formula, space group, case, functional, result
monoclinic aluminium niobate, -, "N-for-O substitution (N_O), Wyckoff 4i, at 0.27 0 0.17 in direct coordinates", r²SCAN with HSE06 band edges, ZPL energy for electron capture by the 0 charge state 3.07 eV; reorganisation energy λ for electron capture by a centre of charge 0 1.27 eV; mean phonon energy ħω for electron capture at q = 0 69 meV; lower-bound estimate of the Huang–Rhys parameter S for electron trapping in charge state 0 18.5; PL band maximum ħω_max for radiative capture of a CBM electron in charge state 0 1.79 eV
C8H18N2O12Se2V2, P-1, -, r²SCAN+U+rVV10, N–H nearest-neighbor distance 1.05 Å; H–C nearest-neighbor distance 1.09 Å; C–O nearest-neighbor distance 1.25 Å; V–O nearest-neighbor distance 1.61 Å; H–O nearest-neighbor distance 1.65 Å; O–Se nearest-neighbor distance 1.69 Å